DFT results

Formula; Space group; Case; Method; Remark; Formation energy E_f [eV]
TaCo8; I4/mmm; neutral Co vacancy (next to 10 Co and 2 Ta), 27-atom cell, Ta-rich; BEEF-vdW; doubtful: it includes the strain energy of another functional's geometry; 1.63
tetragonal ordered Mg0.875Zn0.125O; P4/mmm; neutral magnesium vacancy (site 4 of 4), 32 atoms per supercell, pure elements as reference; SCAN; doubtful: it includes the strain energy of another functional's geometry; 8.32
CrPO4; Imma; neutral Cr vacancy, site 8g at 0.25 0.13 0.25, Cr-rich; r²SCAN+U; -; 9.23
hexagonal BaCo2Ga9; P6/mmm; neutral gallium-on-cobalt antisite defect, 24 atoms per supercell, pure elements as reference; r²SCAN; -; 3.12
cubic Ti3NiAl2O; Fd-3m; neutral titanium vacancy, Ti-rich growth conditions; r²SCAN; -; 2.65
orthorhombic YAuSi; Pnma; neutral hydrogen interstitial, 24 atoms per supercell, pure elements as reference; r²SCAN; doubtful: it includes the strain energy of another functional's geometry; -0.08
Ca9Bi3N2; P-3m1; neutral Ca vacancy (13-fold site), 28-atom cell, from the pure elements; r²SCAN+SOC; doubtful: it includes the strain energy of another functional's geometry; 0.31
triclinic Cd3Hg3S5Se; P1; neutral cadmium vacancy (site 2 of 3), 36 atoms per supercell, pure elements as reference; PET-MAD-S 1.6+D3(BJ) (machine-learned potential); -; 3.21
orthorhombic LaYO3; -; neutral oxygen vacancy, under oxygen-rich conditions, 8d position at fractional coordinates 0.19, 0.57, 0.69; r²SCAN; -; 6.88
monoclinic WTi2SnS8; C2/m; neutral tin-on-titanium antisite defect, 36 atoms per supercell, pure elements as reference; r²SCAN; -; 3.21
cubic AlTi3N4; Pm-3m; neutral nitrogen vacancy, 1b lattice site, (x, y, z) = (0.5, 0.5, 0.5), N-rich chemical potential limit; r²SCAN; -; 2.63
YScN2; P2/m; neutral N vacancy (site 2 of 4), 24-atom cell, from the pure elements; r²SCAN+D3(BJ)-ATM+SOC; doubtful: it includes the strain energy of another functional's geometry; 3.83